Simulation summary

Formula & Space group & Method & Remark & Result \\
\hline
YFe3AlSi & P63/mmc & DFT (PBE) & - & volume of the unit cell 176.8 Å³; number of formula units Z 2; volume per atom 14.73 Å³ \\
Rb2SrV3F12 & C2/m & r2SCAN+U & - & unit cell volume 581.4 Å³; number of atoms in the cell 36; volume per atom 16.15 Å³ \\
PtSb2S4 & P-3m1 & r2SCAN+rVV10 & - & unit cell volume 152.2 Å³; number of formula units Z 1 \\
Cs2AgAuBr6 & I4/mmm & DFT (PBE) & - & volume of the unit cell (20 atoms) 736.8 Å³ \\
Sc2NiPd & Fm-3m & DFT (PBE) & - & volume of the conventional unit cell 274.2 Å³; number of formula units Z 4 \\
CuAgZnSiS4 & I-4 & PET-OMAD-S (machine-learned potential) & - & unit-cell volume (16 atoms) 301.2 Å³; volume per atom 18.82 Å³ \\
Pr4InTe3 & Pm-3m & r2SCAN+rVV10 & - & conventional cell volume 261.0 Å³; number of atoms in the cell 8 \\
Mg2ZnP2 & P2/m & r2SCAN meta-GGA & - & cell volume (10 atoms) 183.1 Å³ \\
InAl3P2Sb2 & Cm & r2SCAN+SOC & - & unit cell volume 413.3 Å³; number of formula units Z 2 \\
hcp yttrium & P6_3/mmc & PW91 & - & cell volume 65.00 Å³; number of atoms in the cell 2 \\
Cu2CdSe4 & I4_1/a & SevenNet-l3i5 (machine-learned potential) & doubtful: it relaxed to a cell whose proportions differ from the given one's by over 8% & cell volume V 615.8 Å³; number of formula units Z 4; volume per atom 21.99 Å³ \\
Ga13N2 & R-3m & r2SCAN meta-GGA & - & cell volume V (hexagonal axes, 45 atoms) 863.0 Å³ \\
HfZr2Se6 & P-3m1 & r2SCAN+rVV10 & - & unit cell volume (9 atoms) 229.7 Å³ \\
Sn2SiGe2 & R3m & HISS & - & unit-cell volume (hexagonal axes) 792.7 Å³; number of atoms in the cell 30 \\
Ta2TiMo9 & Immm & r2SCAN meta-GGA & - & volume of the unit cell (24 atoms) 382.5 Å³; volume per atom 15.94 Å³ \\
CdCu4O5 & I-4m2 & r2SCAN meta-GGA & - & cell volume 239.7 Å³; number of atoms in the cell 20 \\
TiNiGa & P-62m & r2SCAN meta-GGA & - & unit-cell volume 122.6 Å³; number of formula units Z 3; volume per atom 13.62 Å³ \\
B2 YMg & - & PET-OMat-S (machine-learned potential) & - & conventional cell volume (Z = 1) 54.76 Å³ \\
ZrIrSi2 & Pmn21 & DFT (PBE) & - & cell volume V 125.2 Å³; number of formula units Z 2 \\
Ta2Ga & I4/mmm & PET-OMAD-S (machine-learned potential) & - & volume of the conventional unit cell 100.9 Å³; number of formula units Z 2 \\
Cs2PtAs2 & Cmme & r2SCAN meta-GGA & - & unit cell volume 736.6 Å³; number of atoms in the cell 20 \\
Fe6SiSnGe & P-6 & DFT (PBEsol) & - & conventional cell volume (Z = 1) 113.6 Å³ \\
schafarzikite (FeSb2O4) & - & optB88-vdW & - & unit cell volume 436.5 Å³; number of formula units Z 4 \\
BaSm2Ti3O10 & Cmcm & r2SCAN meta-GGA & - & unit cell volume 827.5 Å³; number of formula units Z 4; volume per atom 12.93 Å³ \\